Simulation summary

1. ScSnGeSbSe2S3 (space group P3m1, no. 156): rVV10 unit cell volume 219.6 Å³, number of formula units Z 1
2. TiLuSc2O6 (space group R32): MACE-MPA-0 (machine-learned potential) volume of the conventional unit cell (hexagonal axes, Z = 3) 360.7 Å³
3. Fr4HgP2 (space group R-3m, no. 166): r2SCAN+SOC unit cell volume (hexagonal axes, Z = 3) 988.3 Å³
4. Mn2Fe3Co2 (space group Cm, no. 8): PBEsol unit-cell volume (Z = 2) 150.0 Å³
5. LiLuPdSi (space group F-43m, no. 216): HSE06 cell volume V (16 atoms) 255.6 Å³, volume per atom 15.97 Å³
6. MoRuCu (space group I4mm, no. 107): PET-MAD-S 1.6 (machine-learned potential) unit cell volume (Z = 2) 81.95 Å³
7. La2Pd3CuSi4 (space group P-4m2): r²SCAN unit cell volume (Z = 1) 181.1 Å³
8. Fe2PtCo (space group Pmmm, no. 47): SevenNet-l3i5 (machine-learned potential) conventional cell volume (Z = 1) 49.73 Å³
9. Ca2ThSn2As4 (space group P-3m1, no. 164): r2SCAN+rVV10 unit cell volume (Z = 1) 238.2 Å³
10. Rb2HfF6 (space group P-3m1, no. 164): r2SCAN-L cell volume 151.1 Å³, number of atoms in the cell 9, volume per atom 16.79 Å³
11. PdAuSn8 (space group P2/c, no. 13): PBEsol unit cell volume (Z = 2) 484.1 Å³
12. Li4Tb3BiS8 (space group R-3m): r²SCAN cell volume V (hexagonal axes, Z = 3) 1001 Å³, volume per atom 20.86 Å³
13. Zr5Li (space group P4/mmm): MS-PBEl cell volume 134.7 Å³, number of formula units Z 1, volume per atom 22.45 Å³
14. Ca2RuSi2 (space group C2/m, no. 12): r2SCAN+rVV10 volume of the unit cell (20 atoms) 410.4 Å³
15. PtGa (space group P213, no. 198): PET-OMAD-S (machine-learned potential) cell volume (Z = 4) 117.7 Å³
16. NbW2Mo4 (space group Fmmm, no. 69): PET-MAD-S 1.6 (machine-learned potential) volume of the unit cell (28 atoms) 451.4 Å³
17. POCl (space group P4/nmm): SCAN+rVV10 unit cell volume 86.76 Å³, number of formula units Z 2
18. Ge2TeSe6 (space group C2/m, no. 12): r2SCAN+rVV10 unit cell volume (Z = 2) 441.5 Å³, volume per atom 24.53 Å³
19. NbCo2Al3 (space group P4/mmm, no. 123): SevenNet-0 (machine-learned potential) unit cell volume 80.66 Å³, number of formula units Z 1
20. Li2Sr4Mg6N7 (space group P3m1, no. 156): r2SCAN+rVV10 conventional cell volume 287.7 Å³, number of formula units Z 1
21. HfTiMoZn (space group F-43m): PET-OMat-S (machine-learned potential) cell volume 273.1 Å³, number of atoms in the cell 16, volume per atom 17.07 Å³
22. Y2FeAl6 (space group Fm-3m): PBEsol volume of the conventional unit cell (Z = 4) 641.6 Å³, volume per atom 17.82 Å³
23. Mg3Cu2In2 (space group R-3m, no. 166): r²SCAN unit cell volume (hexagonal axes, 21 atoms) 399.6 Å³, volume per atom 19.03 Å³
24. Zn2VO4 (space group Imma, no. 74): r2SCAN+rVV10 unit cell volume 292.6 Å³, number of formula units Z 4
25. zinc-blende AlP: SCAN volume of the unit cell 163.5 Å³, number of atoms in the cell 8
26. Ba7TiN6 (space group Pbcn, no. 60): r²SCAN volume of the unit cell 1253 Å³, number of atoms in the cell 56
27. Ba2ZnF6 (space group I4/mmm, no. 139): r²SCAN unit cell volume (Z = 2) 271.3 Å³
28. Si6CGe5 (space group P3m1, no. 156): PBEsol volume of the conventional unit cell 234.8 Å³, number of formula units Z 1
29. cubic SrFeO3: TPSS cell volume V (5 atoms) 56.19 Å³
30. Sc2SnTe (space group R3m, no. 160): HISS volume of the conventional unit cell (hexagonal axes) 313.8 Å³, number of atoms in the cell 12
31. Mg2ZnO3 (space group C2/c, no. 15): PBEsol conventional cell volume 227.3 Å³, number of atoms in the cell 24
32. Na2Hf2O5 (space group C2/m): PBEsol unit-cell volume (Z = 2) 296.5 Å³